We ran r2SCAN with HSE06 band edges on a substitutional Cl impurity at the O site (Cl(O)) in BaAl2(P2O7)2 (P-1, #2) (Wyckoff position 2i (0.07, 0.68, 0.26), at the chemical potential limit that most favours the defect) and found that its formation energy with the Fermi level at midgap is 2.34 eV. When a native Na interstitial (Na(i)) in NaZnPO4 (P21/c, #14) (in the growth regime where the defect forms most readily) is calculated with r2SCAN with HSE06 band edges (remark: further charges may be stable), the formation energy with the Fermi level at midgap is -0.56 eV. We ran r2SCAN with HSE06 band edges on a substitutional La impurity at the Sr site (La(Sr)) in Sr2Al2O5 (Ima2, #46) (in the growth regime where the defect forms most readily) and found that its formation energy with the Fermi level at midgap is -1.05 eV. We ran r2SCAN+rVV10 with HSE06 band edges on a vacancy on the I sublattice (V(I)) in HfI4 (C2/c, #15) (8f site at (0.05, 0.37, 0.12), most favorable growth conditions for the defect) and found that its formation energy with the Fermi level at midgap is 0.78 eV. We ran r2SCAN+rVV10 with HSE06 band edges on a substitutional S impurity at the O site (S(O)) in C9H5CrNO4 (P21/c, #14) (4e (0.45, 0.62, 0.05), μi from equilibrium with the host's decomposition phases) (remark: further charges may be stable; Its formation energy is below zero at every Fermi level, so either the crystal takes up this defect in bulk, or a competing phase that would limit it isn't listed) and found that its formation energy with the Fermi level at midgap is -0.33 eV. We ran r2SCAN with HSE06 band edges on Cd on Cu's site in CuPN2 (I-42d) (in equilibrium with the phases into which the crystal would decompose) (remark: further charges may be stable) and found that its formation energy with the Fermi level at midgap is 2.02 eV. We ran r2SCAN with HSE06 band edges on a substitutional Co impurity at the Cu site (Co(Cu)) in CaCuP (P63/mmc, #194) (in the growth regime where the defect forms most readily) (remark: further charges may be stable) and found that its formation energy with the Fermi level at midgap is 0.49 eV. When a substitutional F impurity at the S site (F(S)) in AgCuS (Pnma, #62) (in the growth regime where the defect forms most readily) is calculated with r2SCAN with HSE06 band edges, the formation energy with the Fermi level at midgap is 1.62 eV. When a substitutional Sm impurity at the Ga site (Sm(Ga)) in Ga3O3(PO4) (R3m, #160) (in the growth regime where the defect forms most readily) is calculated with r2SCAN with HSE06 band edges (remark: further charges may be stable), the formation energy with the Fermi level at midgap is 2.80 eV. We ran r2SCAN with HSE06 band edges on a vacancy on the Mg sublattice (V(Mg)) in Mg3Nb6O11 (P-3m1, #164) (1a site at x = 0, y = 0, z = 0, growth conditions giving the lowest defect formation energy) (remark: further charges may be stable) and found that its formation energy with the Fermi level at midgap is 1.41 eV. We ran r2SCAN+rVV10 with HSE06 band edges on a Sb-on-S antisite defect (Sb(S)) in SbPS4 (P-1, #2) (Wyckoff position 2i (0.2, 0.87, 0.75), at the chemical potential limit that most favours the defect) and found that its formation energy with the Fermi level at midgap is 1.23 eV. We ran r2SCAN with HSE06 band edges on a vacancy on the Cd sublattice (V(Cd)) in wurtzite-stannite Cu2CdGeSe4 (in the growth regime where the defect forms most readily) (remark: further charges may be stable) and found that its formation energy with the Fermi level at midgap is 1.10 eV. When F vacancy in CaAlSiO4F (C2/c) (in the growth that favours it most) is calculated with r2SCAN with HSE06 band edges, the formation energy with the Fermi level at midgap is 1.29 eV. When a Tm-for-Ge substitution in Cs2RbGe2Br7 (C2/m) (host decomposition products as atomic reservoirs) is calculated with r2SCAN+rVV10 with HSE06 band edges, the formation energy with the Fermi level at midgap is 1.20 eV. When a substitutional Li impurity at the Zn site (Li(Zn)) in wurtzite-stannite Cu2ZnSiS4 (in the growth regime where the defect forms most readily) is calculated with r2SCAN with HSE06 band edges, the formation energy with the Fermi level at midgap is -0.44 eV. When Al on Mg's site in Cs4Mg3H10 (Cmce) (site 4a at 0 0 0, in equilibrium with the phases into which the crystal would decompose) is calculated with r2SCAN with HSE06 band edges (remark: further charges may be stable), the formation energy with the Fermi level at midgap is -0.20 eV. When a substitutional N impurity at the S site (N(S)) in RhSnS (P21/c, #14) (in the growth regime where the defect forms most readily) is calculated with r2SCAN with HSE06 band edges, the formation energy with the Fermi level at midgap is 3.43 eV. We ran r2SCAN+rVV10 with HSE06 band edges on a substitutional F impurity at the Te site (F(Te)) in K2Te (Fm-3m, #225) (in the growth regime where the defect forms most readily) and found that its formation energy with the Fermi level at midgap is 0.87 eV. When a Sn-on-Sr antisite defect (Sn(Sr)) in Sr2SnO4 (Cmce, #64) (in the growth regime where the defect forms most readily) is calculated with r2SCAN with HSE06 band edges (remark: further charges may be stable), the formation energy with the Fermi level at midgap is 1.32 eV. We ran r2SCAN with HSE06 band edges on a native N interstitial (N(i)) in YSc5N6 (C2/m, #12) (in the growth regime where the defect forms most readily) (remark: further charges may be stable) and found that its formation energy with the Fermi level at midgap is 4.11 eV. We ran r2SCAN+rVV10 with HSE06 band edges on a substitutional Ba impurity at the Rb site (Ba(Rb)) in Rb2Pt3S4 (Fmmm, #69) (in the growth regime where the defect forms most readily) (remark: further charges may be stable) and found that its formation energy with the Fermi level at midgap is 1.20 eV. We ran r2SCAN with HSE06 band edges on Sb on Sn's site in Ba2TiSnO6 (Fm-3m) (in the growth that favours it most) and found that its formation energy with the Fermi level at midgap is -0.86 eV. We ran r2SCAN with HSE06 band edges on a substitutional Li impurity at the Ca site (Li(Ca)) in CaZnO2 (Pna21, #33) (in the growth regime where the defect forms most readily) (remark: further charges may be stable) and found that its formation energy with the Fermi level at midgap is 0.05 eV. When a native Cu interstitial (Cu(i)) in CuAsO4 (C2/m, #12) (in equilibrium with the competing phases the host would decompose into) is calculated with r2SCAN+rVV10 with HSE06 band edges (remark: further charges may be stable), the formation energy with the Fermi level at midgap is 0.00 eV.